DFT results

Crystal, Symmetry, System, Functional, Result
CoO2, Pnma, -, r2SCAN+U, distance to the next valence band of its spin 0.01 eV
orthorhombic LaFeO3, Pnma, at a temperature of 600 K, r2SCAN+U, lattice thermal conductivity 2.7 W/(m K); isotopically pure lattice thermal conductivity 2.7 W/(m K); lattice thermal conductivity in 100 nm grains 2.2 W/(m K); lattice thermal diffusivity 0.84 mm²/s; isochoric heat capacity 3.21 MJ/(m³ K); heat capacity weighted anharmonic linewidth percent of frequency 6.5
In2Al4P3Sb3, P3m1, -, LDA, energy of formation -0.26 eV/atom
Ag3BiTe4, I-42m, -, r2SCAN+rVV10, density 6.51 g/cm³; energy above competing phases 135 meV/atom; cohesive energy 2.75 eV/atom; states at Fermi level 0.46 per eV per atom
TlFeI3, Pnma, -, r2SCAN+U+rVV10, energy of formation -0.56 eV/atom
Tl2MnBr3F, Immm, -, r2SCAN+U+rVV10, electron density of states mass 1.1 m_e; effective density of conduction states at 300 K 3e+19 per cm³; distance to the next conduction band of its spin 0.81 eV; hole mass 0.67 m_e; hole density of states mass 1.1 m_e; effective density of valence states at 300 K 3.1e+19 per cm³
Be3Cd2Zn2S7, R3m, -, PBEsol, energy of formation -0.80 eV/atom
Y3ScSb4, Cmmm, -, r2SCAN+rVV10, energy of formation -1.32 eV/atom